With LDA, we obtain for a nanosheet of HfSnSe₂Te₂ in Pm (N = 2 layers) a cleavage energy of 0.23 J/m^2.
Calculations on a nanosheet of SnSiS₂Te₂ in Pm (1 layer thick) with LDA yield a cleavage energy of 0.21 J/m^2.
With PBE+D3(BJ), we obtain for a nanosheet of In₃Ga₃Se₂Te₄ in Cm (1 layer thick) a cleavage energy of 0.30 J/m^2.
Calculations on a sheet of ZnSiS3 in R3m (1 layer) with optB88-vdW yield a cleavage energy of 0.46 J/m^2.
Calculations on a nanosheet of Janus PtSSe (N = 3 layers) with PBE+D3(BJ) yield a cleavage energy of 0.76 J/m^2.
With PBE+D3(BJ), we obtain for a nanosheet of rhombohedral MoS₂ (N = 3 layers) a cleavage energy of 0.55 J/m^2.
With PBE+D3(BJ), we obtain for a nanosheet of BiSbTe₃ in R3m (N = 2 layers) a cleavage energy of 0.47 J/m^2.
With PET-OMat-S+D3(BJ) (machine-learned potential), we obtain for a nanosheet of HfZrP₂Cl₂ in Pm (1 layer thick) a cleavage energy of 0.37 J/m^2.
Calculations on a nanosheet of Zr₂SSe₂Te in Pm (N = 2 layers) with PBE+D3(BJ) yield a cleavage energy of 0.45 J/m^2.
With MACE-MPA-0+D3(BJ) (machine-learned potential), we obtain for a nanosheet of GaSe in P-6m2 (N = 3 layers) a cleavage energy of 0.34 J/m^2.
Calculations on a nanosheet of tolbachite (CuCl₂) in C2/m (N = 3 layers) with PBE+D3(BJ) yield a cleavage energy of 0.22 J/m^2.
Calculations on a nanosheet of Ga₂SeS in P-3m1 (N = 2 layers) with PET-OMAD-S+D3(BJ) (machine-learned potential) yield a cleavage energy of 0.52 J/m^2.